DFT results

tetragonal ordered Sr$_{0.5}$Ca$_{0.5}$ZnCl$_{4}$ [I$\bar{4}$, no. 82]
functional: DFT (r2SCAN)
volume of the conventional unit cell: 585.6 Å³
number of atoms in the cell: 24